Computed values

crystal  method  volume of the conventional unit cell (12 atoms) [Å³]  volume per atom [Å³]
antifluorite Rb2O  HSEsol  293.8  24.48